First-principles data

| Compound | Symmetry | Functional | Result |
|---|---|---|---|
| CdZn4S5 | R3m | PET-OMat-S (machine-learned potential) | unit-cell volume (hexagonal axes) 639.6 Å³; number of formula units Z 3 |
| CsBaAu3Sb2 | R-3m | r2SCAN+rVV10 | unit cell volume (hexagonal axes, 21 atoms) 691.5 Å³; volume per atom 32.93 Å³ |
| CoITe | Pmmn | r2SCAN+rVV10 | cell volume V (6 atoms) 157.6 Å³ |
| Al2O3 | Pna21 | r²SCAN | unit cell volume (Z = 8) 359.2 Å³ |
| CMgO5Si | P1 | r2SCAN+rVV10 | volume of the conventional unit cell (16 atoms) 183.4 Å³ |
| As4Ga4MnSe | R3m | HSE06 | unit cell volume (hexagonal axes, 30 atoms) 704.1 Å³ |
| AuCa2LaSe4 | Cmmm | HSE06 | volume of the conventional unit cell (Z = 2) 424.4 Å³; volume per atom 26.53 Å³ |
| HgSe4Zn3 | R3m | PET-OMAD-S (machine-learned potential) | cell volume (hexagonal axes) 572.9 Å³; number of formula units Z 3 |
| ordered ThSb0.8As0.2 | R-3m | r2SCAN+rVV10 | unit cell volume (hexagonal axes) 927.9 Å³; number of atoms in the cell 30 |
| Sc3Se4 | R3m | vdW-DF-cx | conventional cell volume (hexagonal axes, 21 atoms) 474.2 Å³ |
| Nb5Sn | Cmmm | r2SCAN+D3(BJ) | cell volume 218.5 Å³; number of formula units Z 2 |
| Hf3VO8 | Pm | PBEsol | cell volume V (Z = 1) 229.7 Å³; volume per atom 19.14 Å³ |